DFT results

SbTe (0001) (P-3m1) (Te-terminated, with Sb, Te, Sb, Te and Sb beneath) was studied in r2SCAN+rVV10, where its surface energy equals 0.16 J/m2.
Ca2O12P3Ta (010) (Fddd) was studied in r²SCAN, where its surface energy equals 0.75 J/m2.
The (0001) surface of hexagonal GeSb4Te7 (P-3m1) was studied in r2SCAN+rVV10, where its surface energy equals 0.16 J/m2.
Within r²SCAN, CaSc4Tb3Te8 (01-12) (R-3m) is found to have a surface energy of 0.43 J/m2.